First-principles data

* ZnTc2O8 (space group P-3m1): r2SCAN+rVV10 ΔE_f -1.5 eV/atom
* NiSeO3 (space group Pnma): r2SCAN+U ΔE_f -1.1 eV/atom [experimental value: NiSeO3 (phase not stated): formation enthalpy = -135.6 kcal/mol (298 K)]